Simulation summary

molybdenum disulfide/zirconium nitride chloride heterobilayer | r²SCAN+rVV10 with HSE06 band edges (remark: this method failed a lab check: barrier for holes) | valence band offset ΔE_v (positive if lower in MoS2): -1.16 eV
tungsten disulfide/ZnPS3 heterobilayer | r²SCAN+rVV10 with HSE06 band edges (remark: this method failed a lab check: barrier for holes) | valence band offset ΔE_v (positive if lower in WS2): -0.937 eV
WSeTe/hafnium nitride iodide heterobilayer | r²SCAN+rVV10 with HSE06 band edges (remark: this method failed a lab check: barrier for holes) | valence band offset ΔE_v (positive if lower in WSeTe): -0.566 eV
titanium nitride bromide/zirconium nitride bromide heterobilayer | r²SCAN+rVV10 with HSE06 band edges (remark: this method failed a lab check: barrier for holes) | valence band offset ΔE_v (positive if lower in TiNBr): -0.054 eV
bismuth telluride/In2Se3-oct heterobilayer | r²SCAN+rVV10 with HSE06 band edges (remark: this method failed a lab check: barrier for holes) | valence band offset ΔE_v (positive if lower in Bi2Te3): -1.12 eV
cadmium bromide/PbBi2Te4 heterobilayer | r²SCAN+rVV10 with HSE06 band edges (remark: this method failed a lab check: barrier for holes) | valence band offset ΔE_v (positive if lower in CdBr2): 2.33 eV
PtSTe/indium monoselenide heterobilayer | r²SCAN+rVV10 with HSE06 band edges (remark: this method failed a lab check: barrier for holes) | valence band offset ΔE_v (positive if lower in PtSTe): -1.446 eV
MoxW1−xTe2 (x = 0.25)/platinum disulfide heterobilayer | r²SCAN+rVV10 with HSE06 band edges (remark: this method failed a lab check: barrier for holes) | valence band offset ΔE_v (positive if lower in Mo0.25W0.75Te2): -1.954 eV
BiI3 on PtSTe | r²SCAN+rVV10 with HSE06 band edges (remark: this method failed a lab check: barrier for holes) | valence band offset ΔE_v (positive if lower in BiI3): 1.807 eV
PtTeS/molybdenum ditelluride heterobilayer | r²SCAN+rVV10 with HSE06 band edges (remark: unreliable, as it has next to no gap; this method failed a lab check: barrier for holes) | valence band offset ΔE_v (positive if lower in PtTeS): 1.024 eV
MgPSe3/phosphorene heterobilayer | r²SCAN+rVV10 with HSE06 band edges (remark: this method failed a lab check: barrier for holes) | valence band offset ΔE_v (positive if lower in MgPSe3): 1.20 eV
platinum diselenide/indium monoselenide heterobilayer | r²SCAN+rVV10 with HSE06 band edges (remark: this method failed a lab check: barrier for holes) | valence band offset ΔE_v (positive if lower in PtSe2): -0.606 eV
tin disulfide/bismuth selenide heterobilayer | r²SCAN+rVV10 with HSE06 band edges (remark: this method failed a lab check: barrier for holes) | valence band offset ΔE_v (positive if lower in SnS2): 0.968 eV
yttrium oxyiodide/tungsten diselenide heterobilayer | r²SCAN+rVV10 with HSE06 band edges (remark: this method failed a lab check: barrier for holes) | valence band offset ΔE_v (positive if lower in YOI): 1.62 eV
molybdenum diselenide/hafnium disulfide heterobilayer | r²SCAN+rVV10 with HSE06 band edges (remark: this method failed a lab check: barrier for holes) | valence band offset ΔE_v (positive if lower in MoSe2): -1.231 eV
MoSeS on WS2 | r²SCAN+rVV10 with HSE06 band edges (remark: this method failed a lab check: barrier for holes) | valence band offset ΔE_v (positive if lower in MoSeS): 0.447 eV
In2Se3-tet/zirconium nitride iodide heterobilayer | r²SCAN+rVV10 with HSE06 band edges (remark: this method failed a lab check: barrier for holes) | valence band offset ΔE_v (positive if lower in In2Se3-tet): 0.095 eV
yttrium oxyiodide/copper tungsten sulfide heterobilayer | r²SCAN+rVV10 with HSE06 band edges (remark: this method failed a lab check: barrier for holes) | valence band offset ΔE_v (positive if lower in YOI): 0.497 eV